Simulation summary

- cadmium uranium oxide CdUO4 [R-3m, #166]: r²SCAN cell volume V (hexagonal axes) 226.4 Å³, number of atoms in the cell 18
- B2AlAs3 [Imm2, #44]: r²SCAN cell volume V 198.2 Å³, number of atoms in the cell 12
- α-quartz GeO2: PBEsol+D3 volume of the unit cell 116.5 Å³, number of atoms in the cell 9
- Cd2Ca2SbAsI2 [Fmm2, #42]: SevenNet-0 (machine-learned potential) volume of the unit cell (Z = 4) 1320 Å³
- Fe2Ni3Pd [P4/mmm]: r²SCAN volume of the conventional unit cell 70.63 Å³, number of atoms in the cell 6
- tin oxide SnO2 [P3221, #154]: GGA-PBEsol unit cell volume 148.1 Å³, number of atoms in the cell 9, volume per atom 16.45 Å³
- calcium magnesium palladium silicide Ca2MgPd13Si2 [R3m, #160]: r²SCAN unit cell volume (hexagonal axes) 899.1 Å³, number of formula units Z 3
- ScZrFeSi2 [C2/m]: MACE-MPA-0 (machine-learned potential) cell volume 319.5 Å³, number of formula units Z 4
- intermetallic NiCu2 [P-3m1, #164]: r²SCAN cell volume 33.06 Å³, number of atoms in the cell 3
- strontium palladium bromide SrPdBr6 [R-3, #148]: GGA-PBEsol cell volume V (hexagonal axes, Z = 3) 702.7 Å³, volume per atom 29.28 Å³
- CdMg3SeTe3 [Amm2, #38]: GGA-PBEsol volume of the conventional unit cell 508.8 Å³, number of atoms in the cell 16
- intermetallic PdSn2 [I41/acd, #142]: r²SCAN+D4 conventional cell volume 1036 Å³, number of atoms in the cell 48
- MoKSbO5 [P21/c, #14]: r²SCAN+rVV10 unit cell volume 546.2 Å³, number of formula units Z 4
- MnCs4PF3 [P4/nmm, #129]: r²SCAN cell volume 494.1 Å³, number of atoms in the cell 18, volume per atom 27.45 Å³
- Sc4Fe7Si6 [Im-3m]: r²SCAN unit cell volume 473.6 Å³, number of atoms in the cell 34
- intermetallic Sc6Ru5Co [Immm, #71]: GGA-PBEsol unit cell volume 376.0 Å³, number of formula units Z 2
- Cd2SeTe [R3m, #160]: PET-MAD-S 1.6+D3(BJ) (machine-learned potential) unit cell volume (hexagonal axes) 377.1 Å³, number of formula units Z 3, volume per atom 31.42 Å³
- intermetallic CuAl3 [P4/mmm, #123]: GGA-PBEsol unit cell volume (4 atoms) 59.03 Å³
- MoTiS3Te [P3m1, #156]: r²SCAN+rVV10 cell volume (Z = 1) 121.7 Å³
- copper cobalt hafnium selenide Cu2CoHfSe4 [I-42m, #121]: PET-OMat-S (machine-learned potential) unit cell volume (Z = 2) 366.4 Å³, volume per atom 22.90 Å³
- Ti4CoIr3As4 [P-43m]: r²SCAN unit cell volume (Z = 1) 197.9 Å³
- barium gold oxide Ba5Au2O8 [I4/mmm, #139]: r²SCAN unit cell volume 525.9 Å³, number of atoms in the cell 30
- PbSi7 [I-42m]: LDA unit cell volume (Z = 2) 348.3 Å³
- lanthanum palladium copper germanide La2PdCuGe2 [P-6m2, #187]: optPBE-vdW conventional cell volume 138.4 Å³, number of atoms in the cell 6